Calculated properties

Crystal & Symmetry & Case & Method & Remark & Result \\
\hline
BaAcCrO4 & I4mm & - & r2SCAN+U & - & nearest-neighbour bond length d(Cr–O) 1.99 Å; nearest-neighbour bond length d(Ac–O) 2.57 Å; nearest-neighbour bond length d(Ba–O) 2.63 Å \\
tetragonal Ag2MgSiTe4 & I-42m, No. 121 & v_Te defect, Δμ at the growth limit of lowest defect ΔH_f & r2SCAN+rVV10 with HSE06 band edges & further charges may be stable & midgap formation energy 2.40 eV \\